Computed values

[optPBE-vdW] WPtNi2Ge2 (P4mm) (remark: doubtful: it includes the strain energy of another functional's geometry): ΔEf = -0.05 eV atom⁻¹